Simulation summary

formula; space group; case; theory; remark; result
trigonal CsCdVCl6; P312; neutral Cl self-interstitial (Cl_i), supercell size: 27 atoms; B3PW91; -; "calculated E_LUMO − E_HOMO 1.878 eV; net spin magnetization integrated over the cell 5 μB; largest local magnetic moment (spin contribution) 1.881 μB"
Sn2GeSi9; P1; neutral Sn vacancy (next to 4 Si), 24-atom cell; HSE; -; calculated E_LUMO − E_HOMO 0.000 eV
orthorhombic Ta3Nb5P8; Amm2; neutral antisite Ta on the Nb sublattice (Ta_Nb) (site 2 of 4), supercell size: 32 atoms; rev-vdW-DF2; -; calculated E_LUMO − E_HOMO 0.000 eV
monoclinic TiAl2Cl8; C2/c; neutral vacancy on the Al sublattice (V_Al), supercell size: 44 atoms; HSE06+D3(BJ); -; "calculated E_LUMO − E_HOMO 1.347 eV; net spin magnetization integrated over the cell 5 μB; largest local magnetic moment (spin contribution) 1.639 μB"
MgZnSnO4; Cm; neutral Sn vacancy (6-fold site), 28-atom cell; HSE; -; "calculated E_LUMO − E_HOMO 0.085 eV; net spin magnetization integrated over the cell 4 μB; largest local magnetic moment (spin contribution) 0.716 μB"
monoclinic FeB2O4; C2/c; Cu atom occupying a Fe lattice site (Cu_Fe), 1/4 substitution; HSE; not the ground state; "calculated E_LUMO − E_HOMO 0.824 eV; net spin magnetization integrated over the cell 13 μB; largest local magnetic moment (spin contribution) 3.652 μB"